DFT results

According to r2SCAN, Ag7 Sn2 Zn2 (space group #8) has an electrons per atom (filled shells, Ag 4d) of 9.8, a band centre from the Fermi level (filled shells, Ag 4d) of -5.21 eV, an electrons per atom (filled shells, Zn 3d) of 10, a band centre from the Fermi level (filled shells, Zn 3d) of -7.83 eV, an electrons per atom (filled shells, Sn 5s) of 1.7 and a band centre from the Fermi level (filled shells, Sn 5s) of -7.58 eV.
At the r2SCAN level, Mn1 Pt2 Sn4 (space group #166) shows an electrons per atom (filled shells, Mn 3d) of 5.5, a band centre from the Fermi level (filled shells, Mn 3d) of -3.38 eV, an electrons per atom (filled shells, Pt 5d) of 9.0, a band centre from the Fermi level (filled shells, Pt 5d) of -4.08 eV, an electrons per atom (filled shells, Sn 5s) of 1.5 and a band centre from the Fermi level (filled shells, Sn 5s) of -7.59 eV.
According to r2SCAN, KTlGe2O6 (space group C2/c) has an electrons per atom (filled shells, Ge 4s) of 0.5, a band centre from the valence band top (filled shells, Ge 4s) of -6.97 eV, an electrons per atom (filled shells, Ge 4p) of 1.0, a band centre from the valence band top (filled shells, Ge 4p) of -3.79 eV, an electrons per atom (filled shells, O 2p) of 5.0 and a band centre from the valence band top (filled shells, O 2p) of -2.04 eV.
According to r2SCAN+rVV10, C10H8Cl2Cu2N2 (space group #14) has an electrons per atom (filled shells, C 2p) of 2.6, a band centre from the valence band top (filled shells, C 2p) of -6.27 eV, an electrons per atom (filled shells, Cl 3p) of 5.6 and a band centre from the valence band top (filled shells, Cl 3p) of -4.32 eV.
According to r2SCAN, N2 Nb1 O1 Y1 (space group #1) has an electrons per atom (filled shells, Y 4d) of 1.2, a band centre from the valence band top (filled shells, Y 4d) of -2.95 eV, an electrons per atom (filled shells, Nb 4d) of 2.8, a band centre from the valence band top (filled shells, Nb 4d) of -3.59 eV, an electrons per atom (filled shells, O 2p) of 4.9 and a band centre from the valence band top (filled shells, O 2p) of -3.49 eV.
At the r2SCAN+U level, Cu1 Ge1 O6 Te1 (space group #15) shows an electrons per atom (filled shells, Te 5s) of 0.7, a band centre from the valence band top (filled shells, Te 5s) of -9.72 eV, an electrons per atom (filled shells, Te 5p) of 1.3, a band centre from the valence band top (filled shells, Te 5p) of -5.42 eV, an electrons per atom (filled shells, O 2p) of 5.0 and a band centre from the valence band top (filled shells, O 2p) of -2.71 eV.
According to r2SCAN, La2 Pd4 Sn1 Zn3 (space group #115) has an electrons per atom (filled shells, Zn 3d) of 10, a band centre from the Fermi level (filled shells, Zn 3d) of -7.26 eV, an electrons per atom (filled shells, Sn 5s) of 1.4, a band centre from the Fermi level (filled shells, Sn 5s) of -7.68 eV, an electrons per atom (filled shells, Sn 5p) of 3.0 and a band centre from the Fermi level (filled shells, Sn 5p) of -2.85 eV.
According to r2SCAN, Co1 Ir1 Pt2 (space group #160) has an electrons per atom (filled shells, Co 3d) of 7.6, a band centre from the Fermi level (filled shells, Co 3d) of -2.87 eV, an electrons per atom (filled shells, Ir 5d) of 7.9, a band centre from the Fermi level (filled shells, Ir 5d) of -3.45 eV, an electrons per atom (filled shells, Pt 5d) of 9.0 and a band centre from the Fermi level (filled shells, Pt 5d) of -3.71 eV.
According to r2SCAN, Bi1 Ge1 O5 Sc1 (space group #15) has an electrons per atom (filled shells, Ge 4s) of 0.5, a band centre from the valence band top (filled shells, Ge 4s) of -6.75 eV, an electrons per atom (filled shells, Ge 4p) of 1.0, a band centre from the valence band top (filled shells, Ge 4p) of -3.98 eV, an electrons per atom (filled shells, O 2p) of 5.0 and a band centre from the valence band top (filled shells, O 2p) of -2.26 eV.
At the r2SCAN+U level, Sr2PrCu2GaO7 (space group Ima2) shows an electrons per atom (filled shells, Ga 4p) of 0.8, a band centre from the valence band top (filled shells, Ga 4p) of -3.15 eV, an electrons per atom (filled shells, O 2p) of 5.1 and a band centre from the valence band top (filled shells, O 2p) of -2.28 eV.
At the r2SCAN+U+rVV10 level, Cs2VBr5 (space group I4mm) shows an electrons per atom (filled shells, Cs 5p) of 6.0, a band centre from the valence band top (filled shells, Cs 5p) of -7.19 eV, an electrons per atom (filled shells, V 3d) of 3.5, a band centre from the valence band top (filled shells, V 3d) of -1.78 eV, an electrons per atom (filled shells, Br 4p) of 5.5 and a band centre from the valence band top (filled shells, Br 4p) of -1.95 eV.
At the r2SCAN+rVV10 level, CdPb2O2At2 (space group C2/m) shows an electrons per atom (filled shells, O 2p) of 5.0, a band centre from the valence band top (filled shells, O 2p) of -2.61 eV, an electrons per atom (filled shells, At 6p) of 5.4 and a band centre from the valence band top (filled shells, At 6p) of -1.69 eV.
At the r2SCAN level, Cu2 Ga1 La1 (space group #194) shows an electrons per atom (filled shells, Ga 4s) of 1.2, a band centre from the Fermi level (filled shells, Ga 4s) of -6.93 eV, an electrons per atom (filled shells, Ga 4p) of 2.7 and a band centre from the Fermi level (filled shells, Ga 4p) of -2.58 eV.
According to r2SCAN, CaCu2GaSi (space group Imm2) has an electrons per atom (filled shells, Cu 3d) of 9.7, a band centre from the Fermi level (filled shells, Cu 3d) of -3.24 eV, an electrons per atom (filled shells, Ga 4s) of 1.3, a band centre from the Fermi level (filled shells, Ga 4s) of -6.65 eV, an electrons per atom (filled shells, Ga 4p) of 2.7 and a band centre from the Fermi level (filled shells, Ga 4p) of -3.32 eV.
According to r2SCAN, Ga7 Pd2 Y3 (space group #65) has an electrons per atom (filled shells, Ga 4p) of 2.1 and a band centre from the Fermi level (filled shells, Ga 4p) of -2.93 eV.
According to r2SCAN, BaSi(AsO4)2 (space group C2/m) has an electrons per atom (filled shells, As 4p) of 1.2, a band centre from the valence band top (filled shells, As 4p) of -5.03 eV, an electrons per atom (filled shells, O 2p) of 5.1 and a band centre from the valence band top (filled shells, O 2p) of -2.62 eV.